Simulation summary

formula  method  interfacial normal stiffness [GPa/nm]  interlayer shear force constant per unit area [GPa/nm]  van der Waals gap (nucleus to nucleus) [angstrom]
2L-PbAs₂Se₄  r2SCAN+rVV10  36.9  11.9  2.88